Calculated properties

Q: What does vdW-DF2 give for monoclinic Cd4K2Cs2As3P (Cm) (remark: doubtful: it includes the strain energy of another functional's geometry)?
A: The energy of mixing from CsKCd2P2 and CsKCd2As2 in the P-3m1 structure is 2.794 meV/atom.